Calculated properties

Crystal; Symmetry; Method; Result
C6H6IN; No. 145; r²SCAN+rVV10; "shear modulus 5.0 GPa; E 13.0 GPa; Poisson ratio (ν) 0.31; D_calc 2.28 g/cc; K 11.0 GPa; universal elastic anisotropy (AU) 1.6"
ordered Ba0.25Sr0.5Ca0.25S; No. 10; r²SCAN+rVV10; "shear modulus 33.9 GPa; E 84.0 GPa; Poisson ratio (ν) 0.24; D_calc 3.62 g/cc; K 53.6 GPa; universal elastic anisotropy (AU) 0.61"
NiCoH2; No. 51; r2SCAN; "shear modulus 85 GPa; E 224 GPa"
SrZnSb; C2/m; r²SCAN+rVV10; "shear modulus 20.4 GPa; E 52.9 GPa; Poisson ratio (ν) 0.29; D_calc 5.22 g/cc; K 42.0 GPa; universal elastic anisotropy (AU) 1.6"
ordered LaAu2Ge0.5Si1.5; No. 115; r2SCAN; "shear modulus 40.6 GPa; E 109 GPa; Poisson ratio (ν) 0.34; D_calc 10.1 g/cc; K 113 GPa; universal elastic anisotropy (AU) 0.25"
La6As2Te3S; C2/m; r²SCAN+rVV10; "shear modulus 37.0 GPa; E 93.7 GPa; Poisson ratio (ν) 0.27; D_calc 6.28 g/cc; K 67.3 GPa; universal elastic anisotropy (AU) 1.9"
C10H2Ag4O8; No. 14; r²SCAN+rVV10; "shear modulus 14.9 GPa; E 40.0 GPa; Poisson ratio (ν) 0.34; D_calc 4.15 g/cc; K 26.3 GPa; universal elastic anisotropy (AU) 4.5"
In4CuRh3; No. 139; r2SCAN; "shear modulus 39.4 GPa; E 109 GPa; Poisson ratio (ν) 0.38; D_calc 10.4 g/cc; K 147 GPa; universal elastic anisotropy (AU) 4.0"
Hf4C2AsTe; P-6m2; r2SCAN; "shear modulus 114 GPa; E 277 GPa; Poisson ratio (ν) 0.22; D_calc 11.7 g/cc; K 165 GPa; universal elastic anisotropy (AU) 0.12"
Ti5Au2N4; No. 166; r2SCAN; "shear modulus 91 GPa; E 239 GPa"
AlIr3La2; No. 166; r2SCAN; "shear modulus 51.1 GPa; E 137 GPa"
ZnCuPt2; No. 65; r2SCAN; "shear modulus 67.0 GPa; E 181 GPa; Poisson ratio (ν) 0.35; D_calc 15.6 g/cc; K 205 GPa; universal elastic anisotropy (AU) 1.6"
Hf3InN2; No. 194; r2SCAN; "shear modulus 117 GPa; E 290 GPa"
InAg2BaTe4; No. 121; r²SCAN+rVV10; "shear modulus 14.9 GPa; E 39.6 GPa; Poisson ratio (ν) 0.33; D_calc 6.26 g/cc; K 34.6 GPa; universal elastic anisotropy (AU) 0.61"
Cu4Pd2Ca2P5; No. 139; r2SCAN; "shear modulus 56.1 GPa; E 145 GPa; Poisson ratio (ν) 0.29; D_calc 5.80 g/cc; K 114 GPa; universal elastic anisotropy (AU) 0.22"
Co2La3Ge4; No. 12; r2SCAN; "shear modulus 45.2 GPa; E 113 GPa; Poisson ratio (ν) 0.25; D_calc 7.06 g/cc; K 73.8 GPa; universal elastic anisotropy (AU) 0.47"
Fe4Hf3Sc; No. 166; r2SCAN; "shear modulus 98.0 GPa; E 247 GPa; Poisson ratio (ν) 0.26; D_calc 11.1 g/cc; K 171 GPa; universal elastic anisotropy (AU) 0.31"
Mn3CrTiHf; No. 160; r2SCAN; "shear modulus 89 GPa; E 197 GPa"
Mg2Cu3Ge; R-3m; r2SCAN; "shear modulus 63.4 GPa; E 158 GPa; Poisson ratio (ν) 0.24; D_calc 5.94 g/cc; K 102 GPa; universal elastic anisotropy (AU) 0.16"
MgCa2As2; No. 36; r²SCAN+rVV10; "shear modulus 31.7 GPa; E 78.1 GPa; Poisson ratio (ν) 0.23; D_calc 3.38 g/cc; K 46.5 GPa; universal elastic anisotropy (AU) 0.59"
NiSrSi3; No. 107; r2SCAN; "shear modulus 62.8 GPa; E 155 GPa; Poisson ratio (ν) 0.23; D_calc 4.50 g/cc; K 97.0 GPa; universal elastic anisotropy (AU) 0.13"
SnRh3B; No. 140; r2SCAN; "shear modulus 65.2 GPa; E 178 GPa; Poisson ratio (ν) 0.36; D_calc 10.5 g/cc; K 216 GPa; universal elastic anisotropy (AU) 0.29"
Al2Ag2GeO6; No. 12; r2SCAN; "shear modulus 44.3 GPa; E 120 GPa; Poisson ratio (ν) 0.35; D_calc 5.56 g/cc; K 136 GPa; universal elastic anisotropy (AU) 19"
PdNi2AsTe; No. 11; r2SCAN; "shear modulus 31.5 GPa; E 82.9 GPa; Poisson ratio (ν) 0.32; D_calc 8.42 g/cc; K 71.5 GPa; universal elastic anisotropy (AU) 0.75"